[r2SCAN+U] tetragonal Sr2TaVO6 in I4/m: elastic constant (C11) = 309 GPa, elastic constant (C12) = 96.5 GPa, elastic constant (C13) = 107 GPa, elastic constant (C33) = 319 GPa, elastic constant (C44) = 78.7 GPa, elastic constant (C66) = 129 GPa
[r2SCAN shifted to the HSE06 gap] orthorhombic NaAtO3 in Pnma: onset of direct absorption at 1 per μm = 5.01 eV, computed onset above band gap = 0.22 eV, onset of direct absorption at 10 per μm = 5.10 eV, direct absorption at 589 nm = 0.00 per μm, efficiency of an ideal solar cell 0.5 μm thick by direct absorption = 0.0 %
[PBEsol+DMFT] paramontroseite vanadium dioxide in Pnma, +2% biaxial strain in the (001) plane, other dimensions held: largest lasting moment of a d shell in the paramagnet = 0.755 μB, largest instantaneous moment of a d shell = 1.583 μB, mass enhancement of the quasiparticles = 2.258
[r2SCAN meta-GGA] monoclinic C7H6Cl4N2O2 in Cc, at 8 GPa: computed band gap = 2.9 eV